Simulation summary

CsThTe2Br in P21/m was studied in r2SCAN+rVV10, where its magnitude of e²qQ/h at the Th site equals 478 MHz, its highest Th NQR frequency equals 143 MHz, its bromine electric field gradient (V_zz) equals 6.87 ×10²¹ V/m², its asymmetry parameter of the electric field gradient at Br equals 0.46, its magnitude of e²qQ/h at the Br site equals 51.3 MHz and its highest Br NQR frequency equals 26.5 MHz. Within r2SCAN+rVV10, AlHS in Pnnm is found to have a cell volume per atom of 17 A^3/atom. KMnSe2 in I-4m2 was studied in r²SCAN, where its frequency of the lowest Γ-point optical mode (negative values denote imaginary frequencies) equals 75.23 cm⁻¹. SrCaSc4O8 in F-43m (+2.25% equibiaxial strain in (110)) was studied in DFT-LDA, where its calculated band gap equals 3.5 eV. Nd3GeS2 in Immm was studied in r²SCAN, where its cell volume per atom equals 25 A^3/atom. Au6Cu5In in P2/m was studied in GGA-PBEsol, where its mean density of states in a window of roughly ±0.4 eV centred on E_F equals 0.301 states/eV per atom. Within HSE, SrPt4As6 in C2/c is found to have a calculated band gap of 0.4 eV. Within r²SCAN, Al2AsP in I-42d is found to have an E above hull of 3 meV atom⁻¹, a cohesive energy E_c of 4.04 eV atom⁻¹ and a D_calc of 3.06 g/cm3. Within r2SCANh, Cs2VF5 in Pnma is found to have a cell volume per atom of 19 A^3/atom. Within DFT-LDA, VAu5 in P4/mmm (remark: not the ground state; doubtful) is found to have a mean density of states in a window of roughly ±0.2 eV centred on E_F of 0.668 states/eV per atom. Electrons in ilmenite CdSnO3 in R-3 was studied in r2SCAN + spin-orbit coupling, where its absolute Seebeck coefficient S(T = 600 K) at doping level N = 1e+18 cm⁻³ equals -383 μV/K, its absolute Seebeck coefficient S(T = 600 K) at doping level N = 1e+19 cm⁻³ equals -195 μV/K and its absolute Seebeck coefficient S(T = 600 K) at doping level N = 1e+20 cm⁻³ equals -62 μV/K. the TiAl2–6H-SiC(0001) interface was studied in r2SCAN with HSE06 band edges (remark: this method failed its lab check), where its Schottky barrier height for electrons equals 0.55 eV and its Schottky barrier height for holes equals 2.36 eV. Within r²SCAN, Ca3Pd2Sb3 in Cmcm is found to have a mean Bader atomic volume of calcium of 14.8 Å³, a mean Bader atomic volume of palladium of 25.5 Å³ and a mean Bader atomic volume of antimony of 33.7 Å³. Within HSE, CdHg2ZnTe4 in Cm is found to have a direction-averaged hole mass m_h (harmonic mean) of 0.144 mₑ. The (01-1) surface of InGa7O12 in P-1 (ending in 4 Ga over O, from the bulk band edges) was studied in HSE, where its surface ionization potential equals 9.1 eV. CsAgNiF5 in Imma was studied in r2SCAN+U, where its 5p orbital population per Cs atom (occupied states) equals 6.0, its VBM-referenced center of mass of the occupied Cs 5p partial DOS equals -5.77 eV, its 4d orbital population per Ag atom (occupied states) equals 9.3, its VBM-referenced center of mass of the occupied Ag 4d partial DOS equals -3.08 eV, its 3d orbital population per Ni atom (occupied states) equals 8.1 and its VBM-referenced center of mass of the occupied Ni 3d partial DOS equals -1.93 eV. Within r²SCAN, Fr2KAm2Si4O14 in Cmmm is found to have an electronic DOS at the Fermi energy of 0.033 per eV per atom. Tl5SeBr2F in Cmc21 was studied in r2SCAN+rVV10, where its Tl–F nearest-neighbor distance equals 2.45 angstrom, its Tl–Se nearest-neighbor distance equals 2.95 angstrom and its Tl–Br nearest-neighbor distance equals 3.20 angstrom. BaCo2N2 in I4/mcm was studied in r²SCAN (remark: With all its spins parallel, the crystal lies 1.4 meV per spin above this order in r2SCAN, which is far less than in the model. So its spins don't follow the model, and none of these values can be relied on), where its θ_CW equals -760 K. Within the RPA on the volume (on PBEsol's orbitals), NaAgGa2O4 in I-4 is found to have a RPA equilibrium volume of 13.34 A^3/atom. Ti2NbCo3 in Amm2 was studied in optPBE-vdW, where its magnetic moment equals 0.4 μ_B/atom. Within r²SCAN, the (112) surface of TbAl4 in Imma is found to have an electron work function of 4.2 eV. C6O3N6 in P63/m was studied in r2SCAN+rVV10, where its rigidity modulus equals 7 GPa and its Young's modulus E equals 17 GPa. Within r2SCAN+rVV10, La3YBi2 in P-4m2 is found to have an elastic tensor component C11 of 77.9 GPa, an elastic tensor component C12 of 43.6 GPa, an elastic tensor component C13 of 31.3 GPa, an elastic tensor component C33 of 98.8 GPa, an elastic tensor component C44 of 20.9 GPa and an elastic tensor component C66 of 39.3 GPa.